[r2SCAN] intermetallic Ti4Ga3Al (space group Pmmm): volume of the unit cell = 124.6 Å³, number of formula units Z = 1
[HSE06] AgGaSTe (space group I2_12_12_1): volume of the conventional unit cell (Z = 4) = 415.9 Å³, volume per atom = 25.99 Å³